Computed values

Crystal, Symmetry, Theory, Result
Ba5YO6, #12, r²SCAN+rVV10, unit cell volume (24 atoms) 463.2 Å³; volume per atom 19.30 Å³
ScAg2Zn, Fm-3m, PET-OMAD-S (machine-learned potential), unit cell volume 271.1 Å³; number of formula units Z 4
IrPdPt, #164, r²SCAN+rVV10, cell volume (6 atoms) 87.66 Å³; volume per atom 14.61 Å³
SbAlP2, #115, MACE-MPA-0 (machine-learned potential), unit cell volume 98.65 Å³; number of atoms in the cell 4; volume per atom 24.66 Å³
Y2SeS2, Pnma, DFT (r2SCAN), unit-cell volume 449.6 Å³; number of atoms in the cell 20
Y3TiRu4, #123, TM, unit cell volume (8 atoms) 143.8 Å³
Mn2NiVO6, #11, PBE+U, unit-cell volume 204.2 Å³; number of formula units Z 2
hawleyite (cadmium sulfide), -, PET-OMat-S (machine-learned potential), cell volume V 209.2 Å³; number of atoms in the cell 8
Ba2Ag2IBr5, #8, DFT (PBEsol), cell volume 672.0 Å³; number of atoms in the cell 20
Zr4PtNi, #123, HISS, unit cell volume (6 atoms) 115.3 Å³
YAgAl, #189, LAK, cell volume (Z = 3) 199.4 Å³
manganese, #225, PET-OMat-S (machine-learned potential), conventional cell volume 44.70 Å³; number of atoms in the cell 4
CaAu2Ga3, #191, DFT (r2SCAN), conventional cell volume 114.6 Å³; number of formula units Z 1; volume per atom 19.09 Å³
LiTl3Ce2Se6, #12, r²SCAN+rVV10, volume of the conventional unit cell 684.5 Å³; number of atoms in the cell 24
MoPdSe4, #14, hybrid DFT (HSE06), cell volume V 230.4 Å³; number of formula units Z 2
NaBa2O, #67, rev-vdW-DF2, unit-cell volume 683.2 Å³; number of atoms in the cell 16